First-principles data

[r²SCAN+rVV10] La5Ni6Si6 (space group I4/mmm): volume of the conventional unit cell = 634.4 Å³, number of formula units Z = 2
[DFT-r2SCAN] SrNdNi2Ge4 (space group Amm2): volume of the conventional unit cell = 305.4 Å³, number of formula units Z = 2, volume per atom = 19.09 Å³